{"formula": "monoclinic BiRbO2", "sg": "C2/c", "xc": "G0W0 from r2SCAN (with r2SCAN's spin-orbit coupling added)", "calculated least direct gap by G0W0 with spin-orbit coupling [eV]": 3.74, "calculated excess of the least direct gap over the band gap by G0W0 with spin-orbit coupling [eV]": 0.00}